Calculated properties

An aluminum dopant on a zinc site in zinc vanadium nitride Zn2VN3 in Cmc21 was studied in r2SCAN with HSE06 band edges (remark: further charges may be stable), where its (0/1+) level relative to the valence band maximum equals 2.30 eV and its (0/1+) level's depth below the conduction band minimum equals 0.04 eV.
Within r2SCAN+rVV10 with HSE06 band edges, GeAsSe(001) [Pnna] contacted by Pd4S(001) [P-421c] (remark: this method failed a lab check: a barrier's change between two metals on one substrate) is found to have a Schottky barrier Φ_n of 0.93 eV and a Schottky barrier Φ_p of 1.35 eV.
TiPdGe in P-62m (+1.2% biaxial strain in the (0001) plane) was studied in SevenNet-0 (machine-learned potential) (remark: without LO-TO splitting), where its ω_max(Γ) equals 228 cm-1.
NaAcPo2 in R-3m (300 K) was studied in r2SCAN+rVV10, where its 50% thermal conductivity accumulation frequency equals 33 cm-1 and its 90% thermal conductivity accumulation frequency equals 71 cm-1.
a GaP(100) [F-43m]/PbTiO3(100) [Pm-3m] junction was studied in r2SCAN+rVV10 with HSE06 band edges, where its valence band offset E_v(film) − E_v(substrate) equals 1.48 eV and its conduction band offset E_c(film) − E_c(substrate) equals 0.98 eV.
Within PET-OMAD-S+D3(BJ) (machine-learned potential), CO2 in Pnma (at a pressure of 3 GPa) is found to have a lowest Γ-point phonon frequency excluding acoustic modes (imaginary reported as negative) of 51.24 cm-1.
Within HSE06 hybrid DFT, CaSi2Se2 in P-3m1 is found to have a computed band-gap energy of 1.13 eV.
A titanium interstitial in indium titanium oxide In2Ti2O7 in C2/m was studied in DD-RSH-CAM, where its (3+/4+) level relative to the valence band maximum equals 3.09 eV, its (3+/4+) level's depth below the conduction band minimum equals 3.06 eV and its (0/1+) level relative to the valence band maximum equals 5.25 eV.
Within r2SCAN meta-GGA, carbon at an interstitial site in Pt-Au compound Pt7Au in Fm-3m is found to have a binding energy for single-C insertion of -1.30 eV, a volume change on inserting one C atom of 11.7 Å³ and a net cell magnetic moment change ΔM for one added C atom of 0.00 μB.
An yttrium vacancy in fergusonite YNbO4 (under the most favorable growth conditions for the defect) was studied in r2SCAN with HSE06 band edges (remark: further charges may be stable), where its formation energy (E_F = E_g/2) equals 2.36 eV.
the lanthanum rhodium germanide La8RhGe5 in I-4 was studied in r2SCAN meta-GGA, where its formation energy equals -0.90 eV per atom.
Within r2SCAN meta-GGA, the Ta-Fe-Ni-Ru compound TaFeNiRu in Pmmm is found to have a bare plasma frequency ω_pl of 4.77 eV, an RMS Fermi velocity of 4.95 ×10⁵ m/s, a ρ_0λ product of 11.4 ×10⁻¹⁶ Ω m², a plasma frequency along the direction where it is lowest of 4.43 eV, a maximum plasma frequency of 5.04 eV and a resistivity–mean free path product along the best axis of 10.0 ×10⁻¹⁶ Ω m².
Within r2SCAN meta-GGA, Al4Se3S2 in C2/m is found to have a DOS within ~0.2 eV of E_F of 0.209 states/eV per atom.
Within r2SCAN meta-GGA, a (10-11) slab of Nb-Mn compound Nb6Mn7 in R-3m (t_film = 4.1 Å) is found to have a DOS within ~0.2 eV of E_F of 1.018 states/eV per atom.
Within HSE06+D3(BJ), CdI2-type HfTe2 (at a pressure of 1 GPa) (remark: without LO-TO splitting) is found to have an ω_max(Γ) of 202 cm-1.
PbMgSe2 in Pmmn was studied in r2SCAN+rVV10, where its reflectivity at 589 nm equals 33.60 %, its refractive index at 193 nm equals 1.594 and its extinction coefficient k at 193 nm equals 1.569.
The (100) surface of BaMg12 in I4/mmm (ending in Mg over Mg and 4 Mg) was studied in r2SCAN meta-GGA, where its work function φ equals 3.71 eV.
Within r2SCAN with HSE06 band edges, Ni3Sn4 deposited on ZnO(0001) (remark: this method failed its lab check) is found to have a Schottky barrier Φ_n of 0.00 eV and a Schottky barrier Φ_p of 2.49 eV.
Within r2SCAN+rVV10, the cesium thallium aluminum arsenide Cs2TlAlAs2 in Ibam is found to have a n(Cs 5p) per atom summed over filled states of 5.9, a mean energy of the filled cesium 5p states measured from the valence band edge of -10.06 eV, a n(Tl 6s) per atom summed over filled states of 1.8, a mean energy of the filled thallium 6s states measured from the valence band edge of -5.65 eV, a n(Tl 6p) per atom summed over filled states of 1.3 and a n(Al 3p) per atom summed over filled states of 1.8.
Holes in HgCd4S5 in R3m was studied in r2SCAN+SOC (remark: The undoped crystal's own electrons and holes change the coefficient by 10 μV/K or more up to 10¹⁸ per cm³ at 900 K, and the second set's often at heavier doping and lower temperature too. Those values hang on the gap, and on giving electrons and holes the same relaxation time. r2SCAN usually makes a gap too narrow. HSE06 gives these bands a gap of 1.54 eV), where its thermoelectric power (TEP) at 300 K with doping of 1e+18 per cubic centimetre equals 552 uV/K, its thermoelectric power (TEP) at 300 K with doping of 1e+19 per cubic centimetre equals 354 uV/K, its thermoelectric power (TEP) at 300 K with doping of 1e+20 per cubic centimetre equals 162 uV/K and its thermoelectric power (TEP) at 300 K with doping of 1e+21 per cubic centimetre equals 41 uV/K.
Within r2SCAN meta-GGA, BaAlSiH in P3m1 (remark: signs depend on the cell's orientation) is found to have a second-harmonic generation coefficient d33 of 328 pm/V, a second-harmonic generation coefficient d31 of 63.8 pm/V and a second-harmonic generation coefficient d22 of 11.5 pm/V.
Within r2SCAN+rVV10, the CuAl(001) [C2/m]/CsH(100) [Fm-3m] interface (remark: this method failed a lab check: work of separation) is found to have a work of interfacial separation of 0.93 J/m^2.
Within r2SCAN meta-GGA, the La-Ag-Zn-Al compound La2Ag4Zn3Al in P-4m2 is found to have a real part ε_1 of the complex permittivity for 633 nm light of -10 and an imaginary part of the relative permittivity at 633 nm of 13.
C16H15AgN4O3S in P-1 was studied in r2SCAN+rVV10, where its C11 equals 28.9 GPa, its C12 equals 9.0 GPa, its C13 equals 8.8 GPa, its C22 equals 12.9 GPa, its C23 equals 8.9 GPa and its C33 equals 17.5 GPa.
Within r2SCAN+rVV10, IBr3Cl2 in C2/c is found to have a magnitude of C_Q(Cl) of 39.1 MHz and a highest ν_NQR(Cl) of 22.1 MHz.
AlInGa4P4Sb2 in P1 was studied in r2SCAN meta-GGA, where its formation energy equals -0.39 eV per atom.
Within r2SCAN meta-GGA, the (112) surface of Ni3Pt in I4/mmm (ending in Ni3Pt over Ni3Pt) is found to have a Ni magnetic moment (topmost sites, within atomic spheres) of 0.95 μB and a Pt magnetic moment (topmost sites, within atomic spheres) of 0.35 μB.
Br on Se's site in BiRhSe in P213 was studied in r2SCAN with HSE06 band edges (remark: further charges may be stable), where its (0/1+) level relative to the valence band maximum equals 0.68 eV and its (0/1+) level's depth below the conduction band minimum equals 0.02 eV.
Within DFT (PBEsol), VCoSi in F-43m (+2.4% biaxial strain in the (001) plane, other dimensions held) is found to have a lowest Γ-point phonon frequency excluding acoustic modes (imaginary reported as negative) of 275.9 cm-1.
Within HSE06+SOC, hole transport in Zn2SiSe4 in I-42m is found to have a thermoelectric power (TEP) at 900 K with doping of 1e+18 per cubic centimetre of 801 uV/K, a thermoelectric power (TEP) at 900 K with doping of 1e+19 per cubic centimetre of 602 uV/K, a thermoelectric power (TEP) at 900 K with doping of 1e+20 per cubic centimetre of 404 uV/K and a thermoelectric power (TEP) at 900 K with doping of 1e+21 per cubic centimetre of 208 uV/K.
YIn2SbO7 in Imma was studied in r2SCAN meta-GGA, where its computed direct band gap equals 2.11 eV.
Within r2SCAN+U, the potassium cerium yttrium oxide K2CeYO4 in P2/m is found to have a volume of 17.0 Å³ per atom.